{"compound": "amorphous O₆₆.₆₇Zr₃₃.₃₃", "system": "H in an interstitial position (Hᵢ)", "method": "HSE", "remark": "this method missed its lab check; a learned potential made the glass", "site-to-site standard deviation of the vertical transition level (-1 → 0) relative to the valence band maximum [eV]": 0.18}
{"compound": "amorphous Si2N2O", "system": "S on O's site", "method": "HSE", "remark": "this method missed its lab check in oxides; a learned potential made the glass; only 2 of 6 sites gave a value", "site-to-site standard deviation of the vertical transition level (-1 → 0) relative to the valence band maximum [eV]": 0.08}
{"compound": "amorphous SrTiO3", "system": "interstitial Li", "method": "HSE", "remark": "this method missed its lab check; a learned potential made the glass; only 2 of 6 sites gave a value", "site-to-site standard deviation of the vertical transition level (0 → +1) relative to the valence band maximum [eV]": 0.37}
{"compound": "amorphous Zr2Al2O7", "system": "S on O's site", "method": "HSE", "remark": "this method missed its lab check; a learned potential made the glass", "site-to-site standard deviation of the vertical transition level (+1 → +2) relative to the valence band maximum [eV]": 0.28, "site-to-site standard deviation of the vertical transition level (+1 → 0) relative to the valence band maximum [eV]": 0.38, "site-to-site standard deviation of the vertical transition level (0 → +1) relative to the valence band maximum [eV]": 0.09}
{"compound": "amorphous O₇₅W₂₅", "system": "Re at the W position (Re(W))", "method": "HSE", "remark": "this method missed its lab check; a learned potential made the glass; only 2 of 6 sites gave a value", "site-to-site standard deviation of the vertical transition level (0 → -1) relative to the valence band maximum [eV]": 0.20}
{"compound": "amorphous Al₂₀La₂₀O₆₀", "system": "C at the O position (C(O))", "method": "HSE", "remark": "this method missed its lab check; a learned potential made the glass", "site-to-site standard deviation of the vertical transition level (+2 → +1) relative to the valence band maximum [eV]": 0.28, "site-to-site standard deviation of the vertical transition level (+1 → +2) relative to the valence band maximum [eV]": 0.32, "site-to-site standard deviation of the vertical transition level (+1 → 0) relative to the valence band maximum [eV]": 0.21, "site-to-site standard deviation of the vertical transition level (0 → +1) relative to the valence band maximum [eV]": 0.40, "site-to-site standard deviation of the vertical transition level (-1 → 0) relative to the valence band maximum [eV]": 0.33, "site-to-site standard deviation of the vertical transition level (-1 → -2) relative to the valence band maximum [eV]": 0.22}
{"compound": "amorphous O₆₀Sc₄₀", "system": "Si at the Sc position (Si(Sc))", "method": "HSE", "remark": "this method missed its lab check; a learned potential made the glass", "site-to-site standard deviation of the vertical transition level (-1 → 0) relative to the valence band maximum [eV]": 0.43}
{"compound": "amorphous Al₄₀O₆₀", "system": "C at the O position (C(O))", "method": "HSE", "remark": "this method missed its lab check; a learned potential made the glass; often inside a band", "site-to-site standard deviation of the vertical transition level (+1 → 0) relative to the valence band maximum [eV]": 0.28, "site-to-site standard deviation of the vertical transition level (0 → +1) relative to the valence band maximum [eV]": 0.55, "site-to-site standard deviation of the vertical transition level (-1 → -2) relative to the valence band maximum [eV]": 0.28}